{"compound": "Ba₃Cu₁₁", "space_group": "Immm", "method": "r2SCAN meta-GGA", "distance to the convex hull [meV/atom]": 43, "cohesive energy [eV per atom]": 3.48, "total density of states (TDOS) at E_F [per eV per atom]": 0.40, "bare electronic specific heat coefficient γ [mJ/(mol K²)]": 13.0, "density [g/cm3]": 6.82}
{"compound": "LaRu₂GeAs", "space_group": "I4mm", "method": "r2SCAN meta-GGA", "distance to the convex hull [meV/atom]": 15, "cohesive energy [eV per atom]": 5.48, "total density of states (TDOS) at E_F [per eV per atom]": 0.46, "bare electronic specific heat coefficient γ [mJ/(mol K²)]": 5.45, "density [g/cm3]": 8.66}
{"compound": "Ti₆Sn₂C", "space_group": "Fm-3m", "method": "r2SCAN meta-GGA", "distance to the convex hull [meV/atom]": 28, "cohesive energy [eV per atom]": 5.21, "total density of states (TDOS) at E_F [per eV per atom]": 0.34, "bare electronic specific heat coefficient γ [mJ/(mol K²)]": 7.20, "density [g/cm3]": 6.08, "energy of formation including the spin-orbit interaction [eV per atom]": -0.519}
{"compound": "Ca4Ag2Sn", "space_group": "R-3m", "method": "r2SCAN meta-GGA", "distance to the convex hull [meV/atom]": 105, "cohesive energy [eV per atom]": 2.87, "total density of states (TDOS) at E_F [per eV per atom]": 0.28, "bare electronic specific heat coefficient γ [mJ/(mol K²)]": 4.55, "density [g/cm3]": 4.06, "energy of formation including the spin-orbit interaction [eV per atom]": -0.399}
{"compound": "VRh₂Zn", "space_group": "Fm-3m", "method": "r2SCAN meta-GGA", "distance to the convex hull [meV/atom]": 20, "cohesive energy [eV per atom]": 4.74, "total density of states (TDOS) at E_F [per eV per atom]": 0.59, "bare electronic specific heat coefficient γ [mJ/(mol K²)]": 5.56, "density [g/cm3]": 9.96}
{"compound": "CaCu₂In₂", "space_group": "C2/m", "method": "r2SCAN meta-GGA", "distance to the convex hull [meV/atom]": 80, "cohesive energy [eV per atom]": 3.21, "total density of states (TDOS) at E_F [per eV per atom]": 0.46, "bare electronic specific heat coefficient γ [mJ/(mol K²)]": 5.45, "density [g/cm3]": 6.23}
{"compound": "W₂Co₃Ir₃", "space_group": "Pm", "method": "r2SCAN meta-GGA", "distance to the convex hull [meV/atom]": 50, "cohesive energy [eV per atom]": 6.60, "total density of states (TDOS) at E_F [per eV per atom]": 0.49, "bare electronic specific heat coefficient γ [mJ/(mol K²)]": 9.36, "density [g/cm3]": 17.62, "energy of formation including the spin-orbit interaction [eV per atom]": -0.162}
{"compound": "Rb₃K₂SrBr₆", "space_group": "C2/m", "method": "r2SCAN+rVV10", "distance to the convex hull [meV/atom]": 67, "cohesive energy [eV per atom]": 3.16, "total density of states (TDOS) at E_F [per eV per atom]": 0.21, "bare electronic specific heat coefficient γ [mJ/(mol K²)]": 5.9, "density [g/cm3]": 3.20}